CuLaP (space group #194) by DFT (LDA) => cell volume 113.2 Å³, number of formula units Z 2, volume per atom 18.86 Å³
Zn4Sc3Si2 (space group #189) by DFT-PBEsol => cell volume (Z = 1) 144.4 Å³
Li8CrO6 (space group P63cm) by DFT-r2SCAN => cell volume (Z = 2) 277.5 Å³, volume per atom 9.250 Å³
Sn3S2Se4 (space group Cm) by rVV10 => cell volume (18 atoms) 466.2 Å³, volume per atom 25.90 Å³
CrSrF4 (space group #140) by DFT-HSE06 => cell volume (24 atoms) 357.1 Å³
PtRuCo5Nb5 (space group #44) by DFT-r2SCAN => cell volume 348.0 Å³, number of formula units Z 2, volume per atom 14.50 Å³
baddeleyite-type TiO2 (space group P21/c) by DFT-PBE => cell volume (Z = 4) 119.6 Å³, volume per atom 9.968 Å³
Ga2Ni4YLa (space group #187) by DFT-r2SCAN => cell volume 138.3 Å³, number of atoms in the cell 8
AuPd2F11 (space group #72) by r2SCAN+rVV10 => cell volume 866.3 Å³, number of formula units Z 4
KNa4Cl5 (space group R-3m) by r2SCAN+rVV10 => cell volume (hexagonal axes) 694.2 Å³, number of formula units Z 3, volume per atom 23.14 Å³
La4Ga4SeS (space group C2/m) by SevenNet-l3i5 (machine-learned potential) => cell volume (20 atoms) 517.1 Å³
Na24BeTe7F12 (space group Amm2) by DFT-r2SCAN => cell volume 1648 Å³, number of formula units Z 2, volume per atom 18.73 Å³
Pd6Sb2P (space group #189) by DFT-r2SCAN => cell volume (Z = 1) 149.3 Å³
CuCa3Ba (space group #63) by DFT-PBE => cell volume 781.0 Å³, number of atoms in the cell 20
MoCr2Nb2Ta (space group #65) by CHGNet 0.3.0 (machine-learned potential) => cell volume (12 atoms) 189.6 Å³, volume per atom 15.80 Å³
NpBr3 (space group P63/m) by r2SCAN-L => cell volume (Z = 2) 241.5 Å³
ZnCd3O4 (space group #215) by DFT (LDA) => cell volume 116.1 Å³, number of formula units Z 1
Cu3SeS (space group #146) by vdW-DF3-opt2 => cell volume (hexagonal axes) 234.9 Å³, number of formula units Z 3
Hf2InAlC (space group P4/mmm) by PET-OMAD-S (machine-learned potential) => cell volume 82.68 Å³, number of formula units Z 1, volume per atom 16.54 Å³
C2F4 (space group #14) by r2SCAN+rVV10 => cell volume (Z = 2) 139.8 Å³
Cs2SrSb2O7 (space group C2/c) by DFT-r2SCAN => cell volume 990.2 Å³, number of atoms in the cell 48, volume per atom 20.63 Å³
LaCuAuSn2 (space group I-4m2) by DFT-HSE06 => cell volume (10 atoms) 232.3 Å³, volume per atom 23.23 Å³
MnPbO3 (space group #148) by r2SCAN+U => cell volume (hexagonal axes) 475.5 Å³, number of atoms in the cell 30, volume per atom 15.85 Å³
Ru4YLa (space group #216) by DFT-PBEsol => cell volume 427.7 Å³, number of formula units Z 4